DFT results

Within hybrid DFT (HSE06), a vacant Ca site (Va_Ca) in beta-CaSiO3 (No. 2) (site 2i at 0.03 0.25 0.01) is found to have a transition level ε(2+/+) measured from the VBM of 0.87 eV, a transition level ε(2+/+) measured down from the CBM of 5.79 eV, a transition level ε(+/-) measured from the VBM of 1.63 eV, a transition level ε(+/-) measured down from the CBM of 5.03 eV, a transition level ε(-/2-) measured from the VBM of 1.68 eV and a transition level ε(-/2-) measured down from the CBM of 4.98 eV.
Within r²SCAN+U, La4Mn5Si4O22 (C2/m) is found to have a ΔE_hull of 0.0 meV atom⁻¹ and a ρ of 5.13 g/cm^3.